Simulation summary

| formula | space group | case | method | remark | result |
|---|---|---|---|---|---|
| I$_{2}$La$_{2}$S | #166 | - | r2SCAN+rVV10 | - | energy above the hull (EAH) 0.0 meV atom⁻¹; E$_{coh}$ per atom 4.91 eV/atom; electronic density of states at the Fermi level N(E$_{F}$) 0.28 per eV per atom; band value of the electronic specific heat coefficient 3.30 mJ/(mol K²); theoretical density 5.50 g/cm3; formation energy E$_{f}$ calculated with spin–orbit coupling (SOC) -2.012 eV/atom |
| C$_{2}$Hf$_{4}$SSn | #187 | - | r2SCAN meta-GGA | - | energy above the hull (EAH) 0.0 meV atom⁻¹; E$_{coh}$ per atom 7.02 eV/atom; electronic density of states at the Fermi level N(E$_{F}$) 0.33 per eV per atom; band value of the electronic specific heat coefficient 6.32 mJ/(mol K²); theoretical density 11.47 g/cm3; formation energy E$_{f}$ calculated with spin–orbit coupling (SOC) -1.161 eV/atom |
| GaAl2VO6 | R3 | - | r2SCAN+U | - | 50 K vibrational entropy 2 J/(mol K); 100 K vibrational entropy 18 J/(mol K); 200 K vibrational entropy 73 J/(mol K); 298 K vibrational entropy 132 J/(mol K); 600 K vibrational entropy 274 J/(mol K); 1000 K vibrational entropy 394 J/(mol K) |
| HfMoS3Te | P3m1 | - | PBEsol+DMFT | - | coefficient of the T-linear term in the electronic heat capacity 7.014 mJ/(mol K²) |
| CoIrRuTa | #47 | - | r2SCAN meta-GGA | - | energy above the hull (EAH) 58 meV atom⁻¹; E$_{coh}$ per atom 6.90 eV/atom; electronic density of states at the Fermi level N(E$_{F}$) 0.65 per eV per atom; band value of the electronic specific heat coefficient 6.12 mJ/(mol K²); theoretical density 15.9 g/cm3; formation energy E$_{f}$ calculated with spin–orbit coupling (SOC) -0.378 eV/atom |
| amorphous Ti52La48 oxide | - | - | r2SCAN+rVV10 | a learned potential made the glass | vibrational entropy (300 K) 2.56 k_B per atom; zero-point energy 64.2 meV atom⁻¹ |
| TaMoGe2Si2 | C2/m | - | PBEsol+DMFT | - | coefficient of the T-linear term in the electronic heat capacity 4.164 mJ/(mol K²) |
| BaRu2Sn | R-3m | - | PBEsol+DMFT | - | coefficient of the T-linear term in the electronic heat capacity 16.308 mJ/(mol K²) |
| AgRh$_{5}$Sc$_{6}$ | #71 | - | r2SCAN meta-GGA | - | energy above the hull (EAH) 26 meV atom⁻¹; E$_{coh}$ per atom 5.43 eV/atom; electronic density of states at the Fermi level N(E$_{F}$) 0.50 per eV per atom; band value of the electronic specific heat coefficient 14.0 mJ/(mol K²); theoretical density 7.24 g/cm3 |
| Ga$_{5}$In$_{5}$Sn | #187 | - | r2SCAN meta-GGA | - | energy above the hull (EAH) 103 meV atom⁻¹; E$_{coh}$ per atom 2.57 eV/atom; electronic density of states at the Fermi level N(E$_{F}$) 0.43 per eV per atom; band value of the electronic specific heat coefficient 11.2 mJ/(mol K²); theoretical density 6.76 g/cm3; formation energy E$_{f}$ calculated with spin–orbit coupling (SOC) 0.105 eV/atom |
| ordered Hf$_{0.5}$Zr$_{0.5}$Au$_{3}$ | #12 | - | r2SCAN meta-GGA | - | energy above the hull (EAH) 57 meV atom⁻¹; E$_{coh}$ per atom 4.54 eV/atom; electronic density of states at the Fermi level N(E$_{F}$) 0.48 per eV per atom; band value of the electronic specific heat coefficient 4.48 mJ/(mol K²); theoretical density 16.57 g/cm3; formation energy E$_{f}$ calculated with spin–orbit coupling (SOC) -0.494 eV/atom |
| CaLaRu2Si2 | P4mm | - | r2SCAN meta-GGA | - | energy above the hull (EAH) 1 meV atom⁻¹; E$_{coh}$ per atom 5.44 eV/atom; electronic density of states at the Fermi level N(E$_{F}$) 0.58 per eV per atom; band value of the electronic specific heat coefficient 8.16 mJ/(mol K²); theoretical density 5.83 g/cm3 |
| NbNiRhPt | I-4m2 | - | r2SCAN meta-GGA | - | energy above the hull (EAH) 27 meV atom⁻¹; E$_{coh}$ per atom 6.09 eV/atom; electronic density of states at the Fermi level N(E$_{F}$) 0.79 per eV per atom; band value of the electronic specific heat coefficient 7.44 mJ/(mol K²); theoretical density 13.15 g/cm3; formation energy E$_{f}$ calculated with spin–orbit coupling (SOC) -0.539 eV/atom |
| monoclinic Te$_{2}$V | - | - | PBEsol+DMFT | - | coefficient of the T-linear term in the electronic heat capacity 8.952 mJ/(mol K²) |
| FSbSrZn | #129 | - | r2SCAN meta-GGA | - | 50 K vibrational entropy 21.2 J/(mol K); 100 K vibrational entropy 58.4 J/(mol K); 200 K vibrational entropy 114.8 J/(mol K); 298 K vibrational entropy 152.0 J/(mol K); 600 K vibrational entropy 220.0 J/(mol K); 1000 K vibrational entropy 270.8 J/(mol K) |
| MnNi$_{6}$V | #123 | - | r2SCAN meta-GGA | - | energy above the hull (EAH) 10 meV atom⁻¹; E$_{coh}$ per atom 4.68 eV/atom; electronic density of states at the Fermi level N(E$_{F}$) 0.61 per eV per atom; band value of the electronic specific heat coefficient 11.44 mJ/(mol K²); theoretical density 8.63 g/cm3 |
| CS$_{3}$Sc$_{4}$ | #65 | - | r2SCAN meta-GGA | - | energy above the hull (EAH) 9 meV atom⁻¹; E$_{coh}$ per atom 5.93 eV/atom; electronic density of states at the Fermi level N(E$_{F}$) 0.31 per eV per atom; band value of the electronic specific heat coefficient 5.92 mJ/(mol K²); theoretical density 3.62 g/cm3 |
| GaMnO$_{6}$Ta | #102 | - | r2SCAN+U | - | heat capacity at constant volume (50 K) 17.1 J/(mol K); heat capacity at constant volume (100 K) 55.8 J/(mol K); heat capacity at constant volume (200 K) 124.2 J/(mol K); heat capacity at constant volume (298 K) 163.8 J/(mol K); heat capacity at constant volume (600 K) 205.2 J/(mol K); heat capacity at constant volume (1000 K) 216.9 J/(mol K) |
| Al$_{3}$AuSc$_{2}$ | #166 | - | r2SCAN meta-GGA | - | energy above the hull (EAH) 19 meV atom⁻¹; E$_{coh}$ per atom 4.37 eV/atom; electronic density of states at the Fermi level N(E$_{F}$) 0.61 per eV per atom; band value of the electronic specific heat coefficient 8.64 mJ/(mol K²); theoretical density 5.70 g/cm3; formation energy E$_{f}$ calculated with spin–orbit coupling (SOC) -0.675 eV/atom |
| Nb$_{3}$PdS$_{6}$ | #148 | - | r2SCAN meta-GGA | - | energy above the hull (EAH) 90 meV atom⁻¹; E$_{coh}$ per atom 5.16 eV/atom; electronic density of states at the Fermi level N(E$_{F}$) 0.73 per eV per atom; band value of the electronic specific heat coefficient 17.2 mJ/(mol K²); theoretical density 5.18 g/cm3 |
| Nb$_{2}$RhV | #123 | +1.5% equibiaxial strain in (001) | PBEsol+DMFT | - | coefficient of the T-linear term in the electronic heat capacity 10.220 mJ/(mol K²) |
| ordered SnTe$_{0.25}$S$_{0.75}$ | #6 | - | r2SCAN+rVV10 | - | heat capacity at constant volume (50 K) 21.8 J/(mol K); heat capacity at constant volume (100 K) 36.2 J/(mol K); heat capacity at constant volume (200 K) 45.4 J/(mol K); heat capacity at constant volume (298 K) 47.8 J/(mol K); heat capacity at constant volume (600 K) 49.4 J/(mol K); heat capacity at constant volume (1000 K) 49.6 J/(mol K) |
| Zr2NbSe4 | C2/m | - | r2SCAN meta-GGA | - | energy above the hull (EAH) 79 meV atom⁻¹; E$_{coh}$ per atom 5.31 eV/atom; electronic density of states at the Fermi level N(E$_{F}$) 0.33 per eV per atom; band value of the electronic specific heat coefficient 5.46 mJ/(mol K²); theoretical density 6.29 g/cm3 |
| AlIr$_{2}$LaY | #44 | - | r2SCAN meta-GGA | - | energy above the hull (EAH) 28 meV atom⁻¹; E$_{coh}$ per atom 6.09 eV/atom; electronic density of states at the Fermi level N(E$_{F}$) 0.44 per eV per atom; band value of the electronic specific heat coefficient 5.20 mJ/(mol K²); theoretical density 9.98 g/cm3; formation energy E$_{f}$ calculated with spin–orbit coupling (SOC) -0.897 eV/atom |